## MgCd$_{5}$Te$_{6}$ (space group R3)
TASK results
computed widest gap near the Fermi level: 2.306 eV
computed gap between filled and empty levels: 2.306 eV

## YS on Si(001)
r²SCAN results
interface energy: 0.69 J/m²

## LiAgCuCl$_{4}$ (space group Imma)
r²SCAN+U results
electrons per atom (filled shells, Ag 4d): 9.9
band centre from the valence band top (filled shells, Ag 4d): -1.63 eV
electrons per atom (filled shells, Cu 3d): 9.4
band centre from the valence band top (filled shells, Cu 3d): -3.66 eV
electrons per atom (filled shells, Cl 3p): 5.6
band centre from the valence band top (filled shells, Cl 3p): -2.54 eV

## MgHg$_{4}$S$_{5}$ (space group P3m1)
r²SCAN+rVV10 results
mean Bader charge (Mg): 1.68 e
mean Bader charge (Hg): 0.59 e
mean Bader charge (S): -0.81 e

## Ti$_{2}$NbC (space group C2/m)
MS-B86bl results
density of states within about 0.2 eV of the Fermi level: 0.847 states/eV per atom
mean Fermi velocity: 3.025 10⁵ m/s

## LuSi (space group Cmcm), on the lattice of HfSi
HSE results
lowest optical phonon at the zone centre (negative if imaginary): 136.6 cm⁻¹

## Ti6InSn (space group P-6m2), on the lattice of Ti6InGe
r²SCAN results
density of states within about 0.2 eV of the Fermi level: 0.755 states/eV per atom

## HoIn$_{3}$ (space group Pm-3m)
r²SCAN results
energy of formation: -0.52 eV/atom

## MgI2 (space group P63mc)
rev-vdW-DF2 results
remark: doubtful: two programs disagree under rev-vdW-DF2
lattice thermal conductivity along the c axis at 300 K: 0.535 W/(m K)

## MgCu$_{8}$ (space group I4/mmm)
r²SCAN results
mean Bader charge (Mg): 1.58 e
mean Bader charge (Cu): -0.20 e

## V$_{3}$PtN (space group Pmmm)
GGA-PBEsol results
elastic Debye temperature: 509.4 K

## C$_{12}$H$_{12}$CdI$_{2}$N$_{6}$ (space group P-1)
r²SCAN+rVV10 results
elastic constant (C24): 0.7 GPa
elastic constant (C25): 0.4 GPa
elastic constant (C26): -5.7 GPa
elastic constant (C34): 3.5 GPa
elastic constant (C35): 6.6 GPa
elastic constant (C36): -2.3 GPa

## FrSnSb (space group P6$_{3}$mc)
r²SCAN + spin-orbit coupling results
r2SCAN gap with the coupling: 0.20 eV

## LiLuW$_{2}$O$_{8}$ (space group P2/c)
r²SCAN results
bulk modulus: 104 GPa

## K2HgTiS4 (space group I-4)
r²SCAN+rVV10 results
distance to the next valence band: 0.31 eV

## Cs$_{3}$Mn$_{2}$Cl$_{2}$F$_{5}$ (space group I4/mmm)
r²SCAN+U shifted to the HSE06 gap results
refractive index at long wavelengths: 1.62
electronic permittivity: 2.62
refractive index at 589 nm: 1.63
birefringence at long wavelengths: 0.014
birefringence at 589 nm: 0.015
Abbe number: 59